Computed values

ordered Y₂P₀.₅As₀.₅Bi [P2/m] | DFT-r2SCAN | conventional cell volume 219.2 Å³ | number of atoms in the cell 8